Calculated properties

Q: What does r2SCAN with HSE06's shift give for lanthanum yttrium barium silicon oxynitride glass (Y/(La+Y+Ba+Si) = 0.17, Ba/(La+Y+Ba+Si) = 0.14, Si/(La+Y+Ba+Si) = 0.14, N/(N+O) = 0.44) (remark: a learned potential made the glass)?
A: The calculated Tauc bandgap E_g is 2.941 eV and the refractive index n at λ = 633 nm is 2.290.

Task: estimate the r2SCAN with HSE06's shift result for Ge0.41As0.21Te0.22Se0.16 glass (remark: a learned potential made the glass; this method failed a lab check: Tauc gap, between like materials).
Answer: calculated Tauc bandgap E_g 0.563 eV